Calculated properties

Formula	Symmetry	Method	Result	measured
antiperovskite Nd3AlN	-	PBEsol, quasi-harmonic to first order, at constant pressure, with the electrons' part, if any	heat capacity at constant pressure at 300 K by PBEsol 118.0 J/(mol K)	-
Pt	Fm-3m	DFT (PBEsol)	mean linear thermal expansion coefficient at 300 K 8.161 10⁻⁶/K; mean Grüneisen parameter at 300 K 2.557; heat capacity at constant pressure at 300 K 25.76 J/(mol K); entropy at 298.15 K 40.64 J/(mol K)	linear thermal expansion coefficient 9 10⁻⁶/K (at STP), Grüneisen parameter 2.56 (fcc), heat capacity 26.1 J/(mol K) (fcc, 293 K), standard entropy 41.84 J/(mol K) (298 K)